Computed values

N3ScTi2 (P-3m1, #164), spin-orbit: if heavy
functional: phonons alone in r²SCAN, at 300 K
r2SCAN electron-phonon resistivity at room temperature, SOC-corrected where applicable: 27.33 μΩ cm
electronic mean free path ℓ at room temperature from r²SCAN, with any spin–orbit coupling correction included: 4.8 nm